First-principles data

W2Mo5Cr (space group P2/m) was studied in DFT-r2SCAN, where its spin polarisation at the Fermi level equals -12 %. Within DFT-r2SCAN, Ca6MgAl2 (space group Immm) is found to have a spin polarisation at the Fermi level of -13 %.